Calculated properties

hexagonal PdLuAs (space group P-62m)
functional: r2SCAN meta-GGA
imaginary part of the interband dielectric function at 0.5 eV: 15
imaginary part of the interband dielectric function at 0.75 eV: 8.4
imaginary part of the interband dielectric function at 1 eV: 11
imaginary part of the interband dielectric function at 1.25 eV: 11
imaginary part of the interband dielectric function at 1.5 eV: 12
imaginary part of the interband dielectric function at 2 eV: 18

BaCuP2 (space group P2/m)
functional: r2SCAN meta-GGA
imaginary part of the interband dielectric function at 0.5 eV: 15
imaginary part of the interband dielectric function at 0.75 eV: 9.1
imaginary part of the interband dielectric function at 1 eV: 8.1
imaginary part of the interband dielectric function at 1.25 eV: 17
imaginary part of the interband dielectric function at 1.5 eV: 11
imaginary part of the interband dielectric function at 2 eV: 6.1